DFT results

NiMn₃Am₄O₁₂ [P1̄, No. 2]
functional: r2SCAN+U
atomic volume: 11.6 Å³/atom

ScHfPt₆ [P4/mmm, No. 123]
functional: r²SCAN
atomic volume: 15.9 Å³/atom